CaMgGe (space group P4/nmm) / HSE06 / conventional cell volume 142.9 Å³ / number of atoms in the cell 6
YCsSiS₄ (space group P2₁2₁2₁, No. 19) / HSEsol / conventional cell volume (Z = 4) 736.1 Å³